Q: What does DFT (PBEsol) give for LiRuCl$_6$ (R$\bar{3}$, no. 148) (remark: not the ground state)?
A: The minimum optical phonon frequency ω$_{min}$ at the Γ point (imaginary modes negative) is 83.90 cm-1.

Task: estimate the DFT (PBEsol) result for BaGa2SiN4 (I-42m).
Answer: minimum optical phonon frequency ω$_{min}$ at the Γ point (imaginary modes negative) 150.0 cm-1, mean κ$_{lat}$ (T = 300 K) 7.250 W/(m·K), in-plane (⊥ c) lattice thermal conductivity at 300 K 8.074 W/(m·K), κ$_L$ along the c axis at 300 K 5.600 W/(m·K) and isotropic average of the lattice thermal conductivity tensor at 300 K in the absence of isotopic disorder 7.301 W/(m·K)